* niobium silicide (NbSi) (F-43m): r2SCAN meta-GGA electronic DOS in a window of about ±0.4 eV centered on the Fermi energy 0.898 states/eV per atom, relative energy vs. the Cmmm polymorph 1201 meV/atom
* cobalt nickel palladium antimonide (CoNi2Pd4Sb) (P4/mmm): SOGGA11 electronic DOS in a window of about ±0.4 eV centered on the Fermi energy 1.203 states/eV per atom, near-E_F spin polarization -54.49 %, maximum local spin moment 2.016 μ_B
* TiNbRu6 intermetallic (P4/mmm): MS1 electronic DOS in a window of about ±0.4 eV centered on the Fermi energy 1.141 states/eV per atom
* NbRu4Al3 intermetallic (Cmmm): SG4 (remark: doubtful) electronic DOS in a window of about ±0.4 eV centered on the Fermi energy 0.557 states/eV per atom
* Ti2Mo2S5Se3 (P3m1), +3.38% shear strain between [11-20] and [1-100]: r2SCAN meta-GGA electronic DOS in a window of about ±0.4 eV centered on the Fermi energy 0.231 states/eV per atom
* Ni5AgCu4Bi2 (Cm), on the lattice of Ni5AgCu4Sn2: DFT (PBEsol) electronic DOS in a window of about ±0.4 eV centered on the Fermi energy 0.542 states/eV per atom
* Hf3SnSe7Te (P3m1): LAK (remark: doubtful: the average over energy may be far from the value at the Fermi level itself, and can even change the other way) electronic DOS in a window of about ±0.4 eV centered on the Fermi energy 0.148 states/eV per atom
* Cu3SbS4 (Pmn2_1), lead incorporated on the copper sublattice (site 1 of 2), 1 in 12: r2SCAN+rVV10 electronic DOS in a window of about ±0.4 eV centered on the Fermi energy 0.350 states/eV per atom
* Rh5PtAu2Zn4 intermetallic (I4/mmm): SOGGA electronic DOS in a window of about ±0.4 eV centered on the Fermi energy 0.950 states/eV per atom, formation energy referenced to the P4/mmm phases of Pt3AuZn2 and Rh3AuZn2 -4.548 meV/atom
* lanthanum rhodium iron silicide (La2RhFeSi4) (Pm): SG4 electronic DOS in a window of about ±0.4 eV centered on the Fermi energy 0.492 states/eV per atom
* InSnBi intermetallic (P-43m), on the lattice of AuSnBi: TM (remark: doubtful) electronic DOS in a window of about ±0.4 eV centered on the Fermi energy 0.506 states/eV per atom
* rock-salt uranium arsenide, neutral arsenic vacancy, 32-atom cell: r2SCAN meta-GGA electronic DOS in a window of about ±0.4 eV centered on the Fermi energy 1.399 states/eV per atom, near-E_F spin polarization 65.13 %, total spin moment m_s of the cell 41.68 μ_B, maximum local spin moment 2.532 μ_B
* Sr8Cu7Pd intermetallic (P-6m2), far pair: rev-vdW-DF2 electronic DOS in a window of about ±0.4 eV centered on the Fermi energy 0.595 states/eV per atom
* TaNbCAs (P-6m2): AM05 electronic DOS in a window of about ±0.4 eV centered on the Fermi energy 0.342 states/eV per atom
* Mn3Fe3Co2Ni4 intermetallic (P4mm), platinum incorporated on the nickel sublattice (site 1 of 4), 12.5% Pt: AM05 electronic DOS in a window of about ±0.4 eV centered on the Fermi energy 1.242 states/eV per atom, near-E_F spin polarization 10.29 %, total spin moment m_s of the cell 24.03 μ_B, maximum local spin moment 2.520 μ_B
* barium manganese niobium oxide (Ba2MnNbO6) (Fm-3m), spins ferromagnetic: r2SCAN+rVV10 electronic DOS in a window of about ±0.4 eV centered on the Fermi energy 0.166 states/eV per atom, near-E_F spin polarization 99.99 %, maximum local spin moment 3.773 μ_B
* La2Ta3NbIr4 (C222): OFR2 electronic DOS in a window of about ±0.4 eV centered on the Fermi energy 0.612 states/eV per atom, formation energy referenced to the I4/mmm phases of LaTa2Ir2 and LaNb2Ir2 0.439 meV/atom
* La8As3Se5 (R-3m): DFT-LDA electronic DOS in a window of about ±0.4 eV centered on the Fermi energy 0.430 states/eV per atom
* BaCrF6 (Fm-3m), spins up-up-down: DFT-LDA electronic DOS in a window of about ±0.4 eV centered on the Fermi energy 0.523 states/eV per atom, near-E_F spin polarization 33.18 %, maximum local spin moment 1.567 μ_B
* calcium chromium phosphide (Ca2CrP3) (P-1): DFT-LDA electronic DOS in a window of about ±0.4 eV centered on the Fermi energy 0.442 states/eV per atom
* Cd2GeSiAs4 (P1), on the lattice of Hg2GeSiAs4: r2SCAN meta-GGA electronic DOS in a window of about ±0.4 eV centered on the Fermi energy 0.177 states/eV per atom
* nickel gallium arsenide (Ni7GaAs2) (I4/mmm), phosphorus incorporated on the arsenic sublattice, 1 in 10: HSE06 hybrid DFT electronic DOS in a window of about ±0.4 eV centered on the Fermi energy 0.279 states/eV per atom
* rhombohedral nickel carbide: TM electronic DOS in a window of about ±0.4 eV centered on the Fermi energy 0.627 states/eV per atom
* tantalum chromium tungsten nitride (Ta4CrW3N4) (I4mm), +3% biaxial strain in the (001) plane: LAK electronic DOS in a window of about ±0.4 eV centered on the Fermi energy 0.317 states/eV per atom